r2SCAN run on orthorhombic ScAg2Al5(001) slab in Pmma, slab: large finished: E_ads(F) from r2SCAN = 0.01 eV